Li₂Mg₂AgGa₅ (space group P4₂/m, No. 84) by r2SCAN meta-GGA → unit cell volume (Z = 2) 338.8 Å³